Calculated properties

With r2SCAN with HSE06 band edges, we obtain for Ga on Al's site in Ga3AlO6 [R-3] (in the growth that favours it most) a defect formation energy at mid-gap of 0.12 eV. Calculations on substitutional silicon on the carbon site (SiC) in rhombohedral aluminum carbide (3a site (0, 0, 0), most favorable growth conditions for the defect) with r2SCAN with HSE06 band edges yield a defect formation energy at mid-gap of 1.48 eV. Calculations on substitutional chlorine on the oxygen site (ClO) in monoclinic palladium selenite (PdSeO3) [P21/m, #11] (defect at 4f (0.3, 0.54, 0.29), referenced to the host's decomposition phases) with r2SCAN+rVV10 with HSE06 band edges (remark: further charges may be stable) yield a defect formation energy at mid-gap of 2.00 eV. Calculations on substitutional nitrogen on the oxygen site (NO) in orthorhombic ordered Mg0.25Zn0.75O [Pmn21, #31] (2a site (0, 0.17, 0.62), most favorable growth conditions for the defect) with r2SCAN with HSE06 band edges (remark: further charges may be stable) yield a defect formation energy at mid-gap of 2.64 eV. With r2SCAN with HSE06 band edges, we obtain for interstitial Li in Ca4P6O19 [P-1] (in the growth that favours it most) (remark: further charges may be stable) a defect formation energy at mid-gap of 0.94 eV. With r2SCAN with HSE06 band edges, we obtain for phosphorus on the sulfur site (PS) in rhombohedral ZnInPS [R3m, #160] (under the most favorable growth conditions for the defect) a defect formation energy at mid-gap of -0.08 eV. With r2SCAN with HSE06 band edges, we obtain for the hydrogen interstitial (H_i) in orthorhombic NdPS [Pnma, #62] (under the most favorable growth conditions for the defect) a defect formation energy at mid-gap of 0.93 eV. Calculations on substitutional bromine on the selenium site (BrSe) in orthorhombic cobalt phosphoselenide (CoPSe) [Pbca, #61] (under the most favorable growth conditions for the defect) with r2SCAN with HSE06 band edges (remark: further charges may be stable) yield a defect formation energy at mid-gap of 1.75 eV. Calculations on substitutional chlorine on the oxygen site (ClO) in tetragonal La2Pd2O5 [P42/m, #84] (Wyckoff site 8k, x = 0.2, y = 0.59, z = 0.24, growth conditions minimizing the defect formation energy) with r2SCAN with HSE06 band edges yield a defect formation energy at mid-gap of 2.43 eV. With r2SCAN+rVV10 with HSE06 band edges, we obtain for substitutional promethium on the neodymium site (PmNd) in rhombohedral KNdS2 [R-3m, #166] (under the most favorable growth conditions for the defect) a defect formation energy at mid-gap of -0.02 eV. With r2SCAN with HSE06 band edges, we obtain for the palladium interstitial (Pd_i) in cubic diamond (carbon) (under the most favorable growth conditions for the defect) a defect formation energy at mid-gap of 22.63 eV. Calculations on Bi on Cu's site in BiCuW2O8 [P-1] (in the growth that favours it most) with r2SCAN with HSE06 band edges (remark: further charges may be stable) yield a defect formation energy at mid-gap of 1.93 eV. Calculations on Sm on Mg's site in Mg3BN3 [P4/mmm] (site 1a at 0 0 0, in the growth that favours it most) with r2SCAN with HSE06 band edges (remark: further charges may be stable) yield a defect formation energy at mid-gap of 0.95 eV. With r2SCAN with HSE06 band edges, we obtain for a germanium-site vacancy (VGe) in monoclinic SrGa2Ge2O8 [P21/c, #14] (crystallographic site 4e at (0.44, 0.7, 0.06), synthesis conditions most favoring the defect) (remark: further charges may be stable) a defect formation energy at mid-gap of 5.88 eV. With r2SCAN with HSE06 band edges, we obtain for interstitial Y in YVO4 [I41/amd] (in the growth that favours it most) (remark: further charges may be stable) a defect formation energy at mid-gap of 0.91 eV. Calculations on substitutional vanadium on the zirconium site in monoclinic Zr3O3N2 [Cm, #8] (2a site (0.67, 0, 0.19), most favorable growth conditions for the defect) with r2SCAN with HSE06 band edges (remark: further charges may be stable) yield a defect formation energy at mid-gap of 2.39 eV. With r2SCAN with HSE06 band edges, we obtain for zinc on the silicon site (ZnSi) in tetragonal Ag2ZnSiSe4 [I-4, #82] (under the most favorable growth conditions for the defect) (remark: further charges may be stable) a defect formation energy at mid-gap of 0.98 eV. With r2SCAN+rVV10 with HSE06 band edges, we obtain for Al on Si's site in SiSe2 [P21/c] (site 4e at 0.16 0.15 0.28, in the growth that favours it most) (remark: further charges may be stable) a defect formation energy at mid-gap of -0.01 eV. With r2SCAN with HSE06 band edges, we obtain for Si vacancy in CdSiAsP [I212121] (in the growth that favours it most) (remark: further charges may be stable) a defect formation energy at mid-gap of 2.03 eV. With r2SCAN with HSE06 band edges, we obtain for a sodium-site vacancy (VNa) in monoclinic Na2BeSiO4 [P21/c, #14] (crystallographic site 4e at (0.26, 0.68, 0.14), synthesis conditions most favoring the defect) (remark: further charges may be stable) a defect formation energy at mid-gap of 0.09 eV.